{"compound": "Ni₂FeGeO₆", "space_group": "P1, no. 1", "method": "r2SCAN+U and HSE06", "frequency of the strongest IR mode [cm-1]": 527, "highest infrared intensity among the vibrational modes [km/mol]": 1115, "sum of IR intensities [km/mol]": 7397, "maximum polar-mode LO frequency ωLO [cm-1]": 724}
{"compound": "hafnium tetrafluoride", "space_group": "C2/c, no. 15", "method": "r2SCAN", "frequency of the strongest IR mode [cm-1]": 502, "highest infrared intensity among the vibrational modes [km/mol]": 316, "sum of IR intensities [km/mol]": 2035, "maximum polar-mode LO frequency ωLO [cm-1]": 688}
{"compound": "BaGe₇P₁₂", "space_group": "R3̄, no. 148", "method": "r2SCAN", "frequency of the strongest IR mode [cm-1]": 350, "highest infrared intensity among the vibrational modes [km/mol]": 694, "sum of IR intensities [km/mol]": 3227, "maximum polar-mode LO frequency ωLO [cm-1]": 438}
{"compound": "Na₄Ga₃Ge₃O₁₂I", "space_group": "P4̄3n, no. 218", "method": "r2SCAN", "frequency of the strongest IR mode [cm-1]": 789, "highest infrared intensity among the vibrational modes [km/mol]": 4539, "sum of IR intensities [km/mol]": 10767, "maximum polar-mode LO frequency ωLO [cm-1]": 858}
{"compound": "Ca₃ScRhO₆", "space_group": "R3̄c, no. 167", "method": "r2SCAN", "frequency of the strongest IR mode [cm-1]": 400, "highest infrared intensity among the vibrational modes [km/mol]": 1637, "sum of IR intensities [km/mol]": 7930, "maximum polar-mode LO frequency ωLO [cm-1]": 681}
{"compound": "BaLaZnNbO₆", "space_group": "P1, no. 1", "method": "r2SCAN", "frequency of the strongest IR mode [cm-1]": 192, "highest infrared intensity among the vibrational modes [km/mol]": 1429, "sum of IR intensities [km/mol]": 11158, "maximum polar-mode LO frequency ωLO [cm-1]": 754}
{"compound": "AgGaSnSe₄", "space_group": "I4̄, no. 82", "method": "r2SCAN+rVV10 and r2SCAN", "frequency of the strongest IR mode [cm-1]": 227, "highest infrared intensity among the vibrational modes [km/mol]": 388, "sum of IR intensities [km/mol]": 1077, "maximum polar-mode LO frequency ωLO [cm-1]": 261}
{"compound": "olivine-type Mg₂SnS₄", "method": "r2SCAN", "frequency of the strongest IR mode [cm-1]": 241, "highest infrared intensity among the vibrational modes [km/mol]": 498, "sum of IR intensities [km/mol]": 2955, "maximum polar-mode LO frequency ωLO [cm-1]": 421}